Calculated properties

Hf₂SnS₅Se, neutral Se antisite on the S site (SeS) (site 2 of 5) in a sheet, 27 atoms per supercell; HSEsol (remark: doubtful); electron affinity 5.29 eV
RbScO₂ in R3̄m, rhombohedral, (101̄4) facet, outermost layer O, subsurface RbSc, from the bulk band edges; DFT-r2SCAN; surface electron affinity -0.01 eV
ordered CdSe₀.₂S₀.₈ in R3m, rhombohedral, (011̄20) facet, outermost layer Cd₅SeS₄, subsurface Cd₅SeS₄, from the bulk band edges; r2SCAN+rVV10; surface electron affinity 4.83 eV
LiTa₃O₈ in P2₁/c, monoclinic, (001) facet, outermost layer O, subsurface O, from the bulk band edges; DFT-r2SCAN; surface electron affinity 5.24 eV
Y2NiGe in P21/m, (010) surface, 4.1 Å film; r2SCAN+rVV10; surface electron affinity 2.94 eV
ordered Cd₀.₇₅Zn₀.₂₅Te in I4̄2m, tetragonal, (110) facet, outermost layer Te, subsurface 2 Cd, from the bulk band edges; r2SCAN+rVV10; surface electron affinity 4.17 eV
ordered CdTe₀.₇₅S₀.₂₅ in Pmm2, orthorhombic, (010) facet, outermost layer CdTe, subsurface CdS, from the bulk band edges; r2SCAN+rVV10; surface electron affinity 4.65 eV
Pb2HgS2I2 in C2/m, (010) surface, 4.4 Å film; HISS; surface electron affinity 3.22 eV
Cs4RuO4 in I4/m, (001) surface, 5.9 Å film; DFT-r2SCAN (remark: not the ground state); surface electron affinity 1.16 eV
In₂BP₃O₁₂ in P6₃/m, hexagonal, (101̄1) facet, outermost layer half a plane of O, subsurface P, from the bulk band edges; DFT-r2SCAN; surface electron affinity 3.49 eV
Tb₃Cu₃Sb₄ in I4̄3d, cubic, (100) facet, outermost layer half a plane of Tb₂Cu₂, subsurface 2 Sb, from the bulk band edges; DFT-HSE06 (remark: 4f levels left out); surface electron affinity 3.50 eV
Na₂CO₃ in C2/m, monoclinic, (110) facet, outermost layer half a plane of Na, subsurface O, from the bulk band edges; DFT-r2SCAN; surface electron affinity -0.41 eV